First-principles data

RbKCeCl6 (P-31c) / r2SCAN + spin-orbit coupling / spin splitting ΔE_VB: 0.00 meV / coefficient α of the SOC-induced valence-band spin splitting: 0.00 eV Å / SOC-induced conduction-band spin splitting: 0.00 meV / spin-splitting parameter α of the conduction band: 0.00 eV Å
Ag₂PbCl₄ (C2/m) / r2SCAN + spin-orbit coupling / spin splitting ΔE_VB: 0.00 meV / coefficient α of the SOC-induced valence-band spin splitting: 0.00 eV Å / SOC-induced conduction-band spin splitting: 0.00 meV / spin-splitting parameter α of the conduction band: 0.00 eV Å
LiAgBa₂Br₆ (P2₁/c) / r2SCAN + spin-orbit coupling / spin splitting ΔE_VB: 0.00 meV / coefficient α of the SOC-induced valence-band spin splitting: 0.00 eV Å / SOC-induced conduction-band spin splitting: 0.00 meV / spin-splitting parameter α of the conduction band: 0.00 eV Å
Rb₂TaOCl₅ (I4mm) / r2SCAN + spin-orbit coupling / spin splitting ΔE_VB: 0.00 meV / SOC-induced conduction-band spin splitting: 0.00 meV
Cu3POSe3 (Cm) / r2SCAN + spin-orbit coupling / spin splitting ΔE_VB: 0.00 meV / coefficient α of the SOC-induced valence-band spin splitting: 0.12 eV Å / SOC-induced conduction-band spin splitting: 0.00 meV / spin-splitting parameter α of the conduction band: 0.29 eV Å
C₁₆H₁₀N₄O₄ (P1̄) / r2SCAN + spin-orbit coupling / spin splitting ΔE_VB: 0.00 meV / coefficient α of the SOC-induced valence-band spin splitting: 0.00 eV Å / SOC-induced conduction-band spin splitting: 0.00 meV / spin-splitting parameter α of the conduction band: 0.00 eV Å
Y₃SbO₇ (P1̄) / r2SCAN + spin-orbit coupling / spin splitting ΔE_VB: 0.00 meV / coefficient α of the SOC-induced valence-band spin splitting: 0.00 eV Å / SOC-induced conduction-band spin splitting: 0.00 meV / spin-splitting parameter α of the conduction band: 0.00 eV Å
RbReF₈ (P4/nmm) / r2SCAN + spin-orbit coupling / spin splitting ΔE_VB: 0.00 meV / coefficient α of the SOC-induced valence-band spin splitting: 0.00 eV Å / SOC-induced conduction-band spin splitting: 0.00 meV / spin-splitting parameter α of the conduction band: 0.00 eV Å
CaTiO3 (R-3c) / r2SCAN + spin-orbit coupling / spin splitting ΔE_VB: 0.00 meV / coefficient α of the SOC-induced valence-band spin splitting: 0.00 eV Å / SOC-induced conduction-band spin splitting: 0.00 meV / spin-splitting parameter α of the conduction band: 0.00 eV Å
NaZnO (C2/m) / r2SCAN + spin-orbit coupling / spin splitting ΔE_VB: 0.00 meV / coefficient α of the SOC-induced valence-band spin splitting: 0.00 eV Å / SOC-induced conduction-band spin splitting: 0.00 meV / spin-splitting parameter α of the conduction band: 0.00 eV Å
C₆H₉N₅Pd (P1̄) / r2SCAN + spin-orbit coupling / spin splitting ΔE_VB: 0.00 meV / coefficient α of the SOC-induced valence-band spin splitting: 0.00 eV Å / SOC-induced conduction-band spin splitting: 0.00 meV / spin-splitting parameter α of the conduction band: 0.00 eV Å
Ba₃TaAs₃O (Pnma) / r2SCAN + spin-orbit coupling / spin splitting ΔE_VB: 0.00 meV / coefficient α of the SOC-induced valence-band spin splitting: 0.00 eV Å / SOC-induced conduction-band spin splitting: 0.00 meV / spin-splitting parameter α of the conduction band: 0.00 eV Å
GaPSe₄ (P4̄2c) / r2SCAN + spin-orbit coupling / spin splitting ΔE_VB: 0.00 meV / SOC-induced conduction-band spin splitting: 0.00 meV
proustite silver orthothioarsenite / r2SCAN + spin-orbit coupling / spin splitting ΔE_VB: 0.00 meV / SOC-induced conduction-band spin splitting: 0.00 meV / spin-splitting parameter α of the conduction band: 0.13 eV Å
RbLa2Ti2TaO10 (P4mm) / r2SCAN + spin-orbit coupling / spin splitting ΔE_VB: 0.00 meV / SOC-induced conduction-band spin splitting: 0.00 meV
C₈H₂₀Br₂N₂ (P2₁/c) / r2SCAN + spin-orbit coupling / spin splitting ΔE_VB: 0.00 meV / coefficient α of the SOC-induced valence-band spin splitting: 0.00 eV Å / SOC-induced conduction-band spin splitting: 0.00 meV / spin-splitting parameter α of the conduction band: 0.00 eV Å